When KrF3 (space group P2_1/c, #14) (at 1.5 gigapascals) is calculated with r2SCAN+D3(BJ), the longest distance from F to its first shell of neighbours is 1.897 Å and the change in volume is -7.547 %.
When H3GaNF3 (space group Aem2, #39) (under biaxial strain of +2.25% in the (010) plane) is calculated with r²SCAN, the longest distance from F to its first shell of neighbours is 1.975 Å and the strain normal to the (010) plane is -1.575 %.